| Compound | Space group | System | Functional | Remark | Result |
|---|---|---|---|---|---|
| zinc selenide (ZnSe) | P3m1, no. 156 | +1% isotropic strain within the (0001) plane | PET-OMAD-S (machine-learned potential) | - | energy difference ΔE with respect to the unstrained lattice 1.774 meV/atom; average in-plane normal stress (+ tensile, − compressive) 1.247 GPa |
| ordered CdS₀.₂Se₀.₂Te₀.₆ | Cm, no. 8 | +4.5% isotropic strain within the (001) plane | Stillinger-Weber (force field) | - | energy difference ΔE with respect to the unstrained lattice 28.07 meV/atom; average in-plane normal stress (+ tensile, − compressive) 3.133 GPa |
| MgSnO₂ | I4mm, no. 107 | +1% isotropic strain within the (100) plane | r²SCAN+D3(BJ) | - | energy difference ΔE with respect to the unstrained lattice 0.584 meV/atom; average in-plane normal stress (+ tensile, − compressive) 0.551 GPa |
| ZnMoO4 | P2/c | -3% biaxial strain in the (100) plane | PET-OMat-S (machine-learned potential) | - | energy difference ΔE with respect to the unstrained lattice 14.62 meV/atom; average in-plane normal stress (+ tensile, − compressive) -7.098 GPa |
| CoVO₄ | Cmmm, no. 65 | -1% isotropic strain within the (100) plane | PET-MAD-S 1.6 (machine-learned potential) | - | energy difference ΔE with respect to the unstrained lattice 3.526 meV/atom; average in-plane normal stress (+ tensile, − compressive) -6.576 GPa |
| V₃Ta₅ | P4/mmm, no. 123 | -1% isotropic strain within the (001) plane | GGA-PBEsol | doubtful | energy difference ΔE with respect to the unstrained lattice 3.207 meV/atom |
| In3Al2P4Sb | R3m | +3% biaxial strain in the (0001) plane | r²SCAN+rVV10 | - | energy difference ΔE with respect to the unstrained lattice 19.14 meV/atom; average in-plane normal stress (+ tensile, − compressive) 3.918 GPa |
| Lu₂Cu₂SrPbS₆ | Amm2, no. 38 | [100] axis strained uniaxially by +0.75% | MACE-MPA-0 (machine-learned potential) | - | energy difference ΔE with respect to the unstrained lattice 0.329 meV/atom; applied uniaxial stress (σ > 0 for tension) 0.661 GPa |
| Ga₂SbS₄ | I4/m, no. 87 | +1.6% isotropic strain within the (001) plane | r²SCAN | - | energy difference ΔE with respect to the unstrained lattice 1.690 meV/atom; average in-plane normal stress (+ tensile, − compressive) 0.595 GPa |
| clausthalite (lead selenide) | - | +3.6% [001]/[110] shear strain | GFN1-xTB (tight binding) | - | energy difference ΔE with respect to the unstrained lattice 1.939 meV/atom; shear stress σ_s 0.667 GPa |
| Hf₃SnO₈ | I4̄2m, no. 121 | +2.4% isotropic strain within the (001) plane | PET-OMat-S (machine-learned potential) | - | energy difference ΔE with respect to the unstrained lattice 19.71 meV/atom; average in-plane normal stress (+ tensile, − compressive) 11.13 GPa |
| MgBiO₃ | R3̄, no. 148 | -2% isotropic strain within the (101̄0) plane | BEEF-vdW | - | energy difference ΔE with respect to the unstrained lattice 8.061 meV/atom; average in-plane normal stress (+ tensile, − compressive) -4.389 GPa |